DFT results

CrMn2Ni (Fm-3m)
functional: PBEsol+DMFT
electronic specific-heat coefficient γ: 60.44 mJ/(mol K²)

Cr2AlB (#194)
functional: PBEsol+DMFT
electronic specific-heat coefficient γ: 14.216 mJ/(mol K²)

Pd4Ni (I4/m)
functional: PBEsol+DMFT
electronic specific-heat coefficient γ: 33.485 mJ/(mol K²)

Sc2RuCo (#225)
functional: PBEsol+DMFT
electronic specific-heat coefficient γ: 6.232 mJ/(mol K²)

Zr2CoAl8 (#123)
functional: PBEsol+DMFT
electronic specific-heat coefficient γ: 9.03 mJ/(mol K²)

CrTi3C2N2 (P-6m2)
functional: PBEsol+DMFT
electronic specific-heat coefficient γ: 41.584 mJ/(mol K²)

V2Mn3Al (Cmmm), +0.8% uniaxial strain along [100]
functional: PBEsol+DMFT
electronic specific-heat coefficient γ: 48.294 mJ/(mol K²)

LaCoBN (#129), (100) facet, 5.5 Å thick layer
functional: PBEsol+DMFT
electronic specific-heat coefficient γ: 4.100 mJ/(mol K²)

IrRh2Zn (I4/mmm)
functional: PBEsol+DMFT
electronic specific-heat coefficient γ: 7.500 mJ/(mol K²)

ScRu2Co (P4/mmm)
functional: PBEsol+DMFT
electronic specific-heat coefficient γ: 19.028 mJ/(mol K²)

orthorhombic chromium monoboride (CrB)
functional: PBEsol+DMFT
electronic specific-heat coefficient γ: 4.084 mJ/(mol K²)

CoMoAs2 (P63/mmc)
functional: PBEsol+DMFT
electronic specific-heat coefficient γ: 6.388 mJ/(mol K²)

PtCo8 (#139)
functional: PBEsol+DMFT
electronic specific-heat coefficient γ: 113.49 mJ/(mol K²)

Nb5Ni (#65), under biaxial strain of -2% in the (001) plane
functional: PBEsol+DMFT
electronic specific-heat coefficient γ: 15.780 mJ/(mol K²)

Sc2CoPt3Ag2 (#69)
functional: PBEsol+DMFT
electronic specific-heat coefficient γ: 30.480 mJ/(mol K²)

Mo4C3 (#139)
functional: PBEsol+DMFT
electronic specific-heat coefficient γ: 8.869 mJ/(mol K²)